{"compound": "Hf₂SnZr", "space_group": "Cmcm", "method": "r2SCAN meta-GGA", "absorption cross section per unit volume of a small sphere in water from 400 to 700 nm [μm²/μm³]": 15, "absorption cross section per unit volume of a small sphere in water from 700 to 1350 nm [μm²/μm³]": 5.2}
{"compound": "indium monofluoride (InF)", "space_group": "Pnma", "method": "r2SCAN+rVV10", "absorption cross section per unit volume of a small sphere in water from 400 to 700 nm [μm²/μm³]": 7.5, "absorption cross section per unit volume of a small sphere in water from 700 to 1350 nm [μm²/μm³]": 1.5}
{"compound": "Ag₂CaInS₄", "space_group": "I4̄2m", "method": "r2SCAN meta-GGA", "absorption cross section per unit volume of a small sphere in water from 400 to 700 nm [μm²/μm³]": 5.2, "absorption cross section per unit volume of a small sphere in water from 700 to 1350 nm [μm²/μm³]": 12}
{"compound": "AsBaPt₃", "space_group": "Cmcm", "method": "r2SCAN meta-GGA", "absorption cross section per unit volume of a small sphere in water from 400 to 700 nm [μm²/μm³]": 15, "absorption cross section per unit volume of a small sphere in water from 700 to 1350 nm [μm²/μm³]": 6.2}
{"compound": "mercury selenide (HgSe)", "space_group": "P4₂/mnm", "method": "r2SCAN+rVV10", "absorption cross section per unit volume of a small sphere in water from 400 to 700 nm [μm²/μm³]": 8.3, "absorption cross section per unit volume of a small sphere in water from 700 to 1350 nm [μm²/μm³]": 3.1}
{"compound": "B₆ScY₂", "space_group": "Pbam", "method": "r2SCAN meta-GGA", "absorption cross section per unit volume of a small sphere in water from 400 to 700 nm [μm²/μm³]": 15, "absorption cross section per unit volume of a small sphere in water from 700 to 1350 nm [μm²/μm³]": 7.3}
{"compound": "Mo₄Nb₃Ta₂", "space_group": "P3̄m1", "method": "r2SCAN meta-GGA", "absorption cross section per unit volume of a small sphere in water from 400 to 700 nm [μm²/μm³]": 11, "absorption cross section per unit volume of a small sphere in water from 700 to 1350 nm [μm²/μm³]": 4.2}
{"compound": "Ba₂In₃Pt", "space_group": "Cm", "method": "r2SCAN meta-GGA", "absorption cross section per unit volume of a small sphere in water from 400 to 700 nm [μm²/μm³]": 19, "absorption cross section per unit volume of a small sphere in water from 700 to 1350 nm [μm²/μm³]": 6.0}